Simulation summary

Q: What does DFT (r2SCAN) give for La₂ZnHfO₆ (R-3, rhombohedral)?
A: The cell volume per atom is 13.2 A^3/atom.

Q: What does DFT (PBEsol) give for ZnSiSbAs (I212121) (1 + 1 superlattice)?
A: The cell volume per atom is 24.2 A^3/atom.